DFT results

According to r2SCAN, Zr2N (space group I4_1/amd) has a relative increase in electrical resistivity with temperature at 300 K of 0.40 % per K, a volume resistivity at 77 K of 5.9 uOhm cm, an electrical resistivity ρ at 300 K of a 8 nm wire oriented along the most favourable of the three axes of 67 uOhm cm, a 300 K current-weighted mean free path of conduction electrons of 4.9 nm, a transport relaxation time τtr (Drude model, 300 K) of 10 fs and a Wiedemann–Franz electronic thermal conductivity at 300 K of 16 W m-1 K-1.

At the r2SCAN level, ScIrAu2 (space group P4/mmm) shows an average Bader volume per Sc atom of 9.6 Å³, an average Bader volume per Ir atom of 19.6 Å³ and an average Bader volume per Au atom of 18.6 Å³.

According to r2SCAN, La3RhPd2InSn2 (space group Amm2) has a DOS(EF) (with SOC) of 0.65 per eV per atom.

According to HSE06+D3(BJ), Nb3MoS8 (space group R3m) (-3% biaxial strain in the (0001) plane) has a calculated bandgap of 0.0 eV.

According to r2SCAN, a neutral Ru vacancy defect in RuIn3 (space group P4_2/mnm) (Ru-rich) has an energy of formation of 2.1 eV.

According to r2SCAN, Ce3Pd4Si4 (space group Immm) has a number of electrons in occupied 5d states per Ce atom of 2.1, a centre of gravity of the occupied Ce 5d states with respect to the Fermi energy of -2.45 eV, a number of electrons in occupied 4f states per Ce atom of 1.1, a centre of gravity of the occupied Ce 4f states with respect to the Fermi energy of -0.34 eV, a number of electrons in occupied 4d states per Pd atom of 9.2 and a centre of gravity of the occupied Pd 4d states with respect to the Fermi energy of -3.79 eV.

At the r2SCAN level, diaspore (AlO(OH)) (space group Pnma) (at 300 K) shows a median free path of the heat carriers of 28 nm, a median group velocity of heat-carrying phonons of 5.3 km/s and a median lifetime of the phonons responsible for heat conduction of 4.8 ps.

According to r2SCAN, La3Rh7Sb4 (space group C2/m) has a number of electrons in occupied 5d states per La atom of 2.2, a centre of gravity of the occupied La 5d states with respect to the Fermi energy of -2.79 eV, a number of electrons in occupied 4f states per La atom of 0.2, a centre of gravity of the occupied La 4f states with respect to the Fermi energy of -1.93 eV, a number of electrons in occupied 4d states per Rh atom of 8.4 and a centre of gravity of the occupied Rh 4d states with respect to the Fermi energy of -2.36 eV.

According to r2SCAN, La15ReO16Se4S8 (space group Pmm2) has an elastic shear modulus of 35 GPa and a Young's modulus (Y) of 91 GPa.

In experiments on Nb2AlC (P63/mmc), the bulk modulus is 165 GPa (sound velocities). At the r2SCAN0 level, Nb2AlC MAX phase (space group P6_3/mmc) shows a bulk modulus B0 of 191 GPa.

At the HSE06+SOC level, conduction electrons in Al5P3S3 (space group Pmm2) shows a maximum power factor divided by relaxation time at 300 K with a Seebeck coefficient magnitude of at least 100 μV/K of 7.1 ×10¹⁰ W/(m K² s).

According to r2SCAN, Fe3Al2 (space group Fdd2) has a N(EF) of 0.48 per eV per atom.